Computed values

Sr2Ag3Al in Cm, (11-2)-oriented surface | r2SCAN | surface energy: 0.67 J/m2
NdCo9Ga4 in I4/mcm | r2SCAN+DMFT at 600 K with a fixed double counting, paramagnetic (remark: 4f levels left out; 4f moments left out) | paramagnet's gap by DMFT: 0.0 eV | largest instantaneous local moment along one axis by DMFT: 1.52 μB | paramagnet's largest lasting local moment along one axis by DMFT: 0.52 μB
TiMnCo2Ir2Ga2 in P-4m2 | r2SCAN | field gradient Vzz (Ti): 0.28 ×10²¹ V/m² | field gradient's asymmetry (Ti): 0.00 | quadrupole coupling size (Ti): 1.68 MHz | highest NQR line (Ti): 0.359 MHz | field gradient Vzz (Mn): -0.30 ×10²¹ V/m² | field gradient's asymmetry (Mn): 0.00
Gd2O3 in Ia-3 | vdW-DF2 | formation energy: -3.82 eV/atom [measured: formation enthalpy = -1820 kJ/mol]
SrAuF6 in P-1 | r2SCAN | electron effective mass: 25.00 m_e
Y3MgN in Pm-3m | isotropic Eliashberg theory in r2SCAN | superconducting temperature by isotropic Eliashberg theory in r2SCAN, with any correction for spin-orbit coupling: 0.0 K
Ba4PdAs2 in Cc | strained cells' levels (r2SCAN, without spin-orbit coupling) | electrons' deformation potential: 1.3 eV
VPt in P4/mmm, +1% biaxial strain in the (001) plane | WC | density of states within about 0.2 eV of the Fermi level: 0.755 states/eV per atom | mean Fermi velocity: 4.193 10⁵ m/s | energy relative to the unstrained cell: 4.661 meV/atom | mean in-plane stress, positive in tension: 5.045 GPa
C12H10N2S2Sn in P-1 | r2SCAN+rVV10 | energy above hull: 313 meV/atom | cohesive energy: 4.91 eV/atom | density: 1.98 g/cm³ | formation energy with spin-orbit coupling: 0.097 eV/atom
Pd5Al3 in Pbam | r2SCAN (remark: metallic, and in good metals electrons carry most of the heat) | electronic thermal conductivity by Wiedemann Franz at 300 K: 33 W/(m K) | bulk over shear modulus: 3.24 | longitudinal sound speed: 5.27 km/s | transverse sound speed: 2.46 km/s | mean sound speed: 2.77 km/s | Debye temperature: 340 K | minimum lattice thermal conductivity: 0.96 W/(m K)
Nb4ZnGeC2 in P-6m2 | r2SCAN (remark: metallic, and in good metals electrons carry most of the heat) | electronic thermal conductivity by Wiedemann Franz at 300 K: 8.7 W/(m K) | bulk over shear modulus: 1.95 | longitudinal sound speed: 6.30 km/s | transverse sound speed: 3.48 km/s | mean sound speed: 3.87 km/s | Debye temperature: 473 K | minimum lattice thermal conductivity: 1.2 W/(m K)
AgCuRuF6 in P42nm | r2SCAN | electrons per atom (filled shells, F 2p): 5.6 | band centre from the valence band top (filled shells, F 2p): -5.80 eV